Computed values

orthorhombic HfCrP (Pnma), single niobium impurity atom
functional: DFT (r2SCAN)
remark: it replaces Hf
enthalpy of solution at saturation: 0.10 eV
ΔV: -3.2 Å³ per solute atom

hexagonal Ti3SiN2 (P63/mmc), single aluminum impurity atom
functional: DFT (r2SCAN)
remark: it replaces Si
enthalpy of solution at saturation: 0.11 eV
ΔV: 2.7 Å³ per solute atom

tetragonal Zr2Cu (I4/mmm), single cobalt impurity atom
functional: DFT (r2SCAN)
remark: it replaces Cu
enthalpy of solution at saturation: 0.11 eV
ΔV: -2.0 Å³ per solute atom
solute magnetic moment: 1.5 Bohr magnetons

B2 RuAl (Pm-3m), dilute Mo solute
functional: DFT (r2SCAN)
remark: it replaces Al
enthalpy of solution at saturation: 0.02 eV
ΔV: 3.3 Å³ per solute atom

3R-niobium diselenide, single manganese impurity atom
functional: r²SCAN+rVV10
remark: it replaces Nb
enthalpy of solution at saturation: 0.68 eV
ΔV: -3.6 Å³ per solute atom
solute magnetic moment: -3.0 Bohr magnetons

B20 manganese monogermanide, single tantalum impurity atom
functional: DFT (r2SCAN)
remark: it replaces Mn
enthalpy of solution at saturation: 0.30 eV
ΔV: 9.0 Å³ per solute atom

YbAuIn (P-62m), dilute Ta solute
functional: DFT (r2SCAN)
remark: it replaces Yb
enthalpy of solution at saturation: 1.50 eV
ΔV: -15.5 Å³ per solute atom

TaIrTe4 (Pmn21), dilute Ge solute
functional: r²SCAN+rVV10
remark: it replaces Te
enthalpy of solution at saturation: 0.81 eV
ΔV: -1.8 Å³ per solute atom